First-principles data

PBEsol run on Au5 Co2 Si1 (Pbam) finished: volume of the unit cell = 245.2 Å³, number of atoms in the cell = 16
PBEsol run on Al3 Ta1 Ti2 (Pmmm) finished: volume of the unit cell = 95.72 Å³, number of atoms in the cell = 6
PBE run on In1 S1 (I4/mcm) finished: volume of the unit cell = 423.0 Å³, number of atoms in the cell = 16
r2SCAN+rVV10 run on Ir1 P2 (P21/c) finished: volume of the unit cell = 182.0 Å³, number of atoms in the cell = 12
r2SCAN+rVV10 run on Fr2 I6 In1 Na1 (Fm-3m) finished: volume of the unit cell (Z = 4) = 1724 Å³
r2SCAN run on Zr5CoRu4 (P4/mmm) finished: volume of the unit cell = 171.9 Å³, number of atoms in the cell = 10
r2SCAN run on Nb1 Ni1 Sn1 (P63/mmc) finished: volume of the unit cell = 97.78 Å³, number of formula units Z = 2, volume per atom = 16.30 Å³
HSE06 run on Al1 Ir4 Si2 Sn1 Sr4 (I4mm) finished: volume of the unit cell (Z = 2) = 579.6 Å³
rVV10 run on Cr1 Pt1 S4 (P2/m) finished: volume of the unit cell (Z = 1) = 110.2 Å³, volume per atom = 18.37 Å³
MACE-MPA-0 (machine-learned potential) run on Cd2 Ge1 La2 (Cmcm) finished: volume of the unit cell = 570.4 Å³, number of atoms in the cell = 20
HSE06 run on Al1 F1 S1 (P4/nmm) finished: volume of the unit cell (Z = 2) = 87.91 Å³
PET-OMAD-S (machine-learned potential) run on fcc Ir finished: volume of the unit cell (4 atoms) = 56.14 Å³
r2SCAN run on Al3 As1 Ga1 N2 P1 (Cm) finished: volume of the unit cell = 246.4 Å³, number of formula units Z = 2
SevenNet-l3i5 (machine-learned potential) run on Ca2 Mg1 Ni2 O6 (Amm2) finished: volume of the unit cell = 520.4 Å³, number of formula units Z = 4
r2SCAN run on Ca1 Pd1 Y2 (Pnma) finished: volume of the unit cell (16 atoms) = 466.1 Å³, volume per atom = 29.13 Å³
r2SCAN+D3(BJ)-ATM run on As1 Cu3 S2 Se2 (C2) finished: volume of the unit cell (16 atoms) = 311.0 Å³
SCAN run on spinel MgGa2O4 (Fd-3m) finished: volume of the unit cell (56 atoms) = 578.8 Å³
PBEsol run on chalcopyrite AgGaSe2 finished: volume of the unit cell (Z = 4) = 388.7 Å³, volume per atom = 24.30 Å³
r2SCAN run on Co3 Cr1 Ir12 (P4/mmm) finished: volume of the unit cell (Z = 1) = 217.4 Å³
PBEsol run on Si5 Sn1 (P2/m) finished: volume of the unit cell (Z = 2) = 264.8 Å³
r2SCAN run on Cu2 F10 Zr1 (P-6m2) finished: volume of the unit cell = 525.7 Å³, number of formula units Z = 3, volume per atom = 13.48 Å³
vdW-DF2 run on Cu2GeSe3 (P31m) finished: volume of the unit cell (12 atoms) = 303.0 Å³, volume per atom = 25.25 Å³
r2SCAN run on Co3 Cu1 Ni2 W2 (C2) finished: volume of the unit cell (Z = 2) = 188.5 Å³
MACE-MPA-0 (machine-learned potential) run on Ca1 Ga2 (P6/mmm) (remark: doubtful: it relaxed to a cell whose proportions differ from the given one's by over 8%) finished: volume of the unit cell = 69.95 Å³, number of formula units Z = 1, volume per atom = 23.32 Å³